With hybrid DFT (HSE06), we obtain for Zn3AsBr3 (Pm) a calculated band-gap energy of 2.1 eV.
Calculations on the hafnium ruthenium germanide HfRu2Ge (Fm-3m) with PBEsol+DMFT yield a maximum PM-phase persistent d-shell moment of 0.000 μ_B and a largest unscreened (instantaneous) d-shell local moment of 1.433 μ_B.
Calculations on intermetallic YMgCo2Ni2(100) (Imm2) with DFT (r2SCAN) yield an E_surf of 1.7 J m⁻².
With DFT (r2SCAN), we obtain for interstitial chromium diffusion in boron nitride (F-43m) (zinc-blende, net charge 0) (remark: At the highest saddle the closed shell isn't the lowest electronic state) a 3D migration barrier of 4.39 eV.
Calculations on the barium gold iodide Ba5AuI5 (C2/m) with r²SCAN+rVV10 yield a single-axis rms displacement u_rms (Ba, 298 K) of 0.151 Å, a single-axis rms displacement u_rms (Au, 298 K) of 0.149 Å and a single-axis rms displacement u_rms (I, 298 K) of 0.205 Å.
With hybrid DFT (HSE06), we obtain for NaAgPuBr6 (P-31c) a calculated smallest direct band-gap energy E_g,dir of 1.61 eV.
Calculations on CsV2SbO8 (P21/c) with DFT (r2SCAN) yield a calculated smallest direct band-gap energy E_g,dir of 3.40 eV and a calculated band gap including spin-orbit coupling of 3.28 eV.
Calculations on IrO3 (R-3c) with DFT (r2SCAN) yield a number of 5d electrons per iridium atom in filled states of 6.2, a centroid of the occupied Ir 5d PDOS (E_F = 0) of -4.94 eV, a number of 2p electrons per oxygen atom in filled states of 4.7 and a centroid of the occupied O 2p PDOS (E_F = 0) of -3.99 eV.